Calculated properties

1. delafossite TlYbSe₂: r²SCAN+rVV10 magnetic moment per formula unit 0.00 μB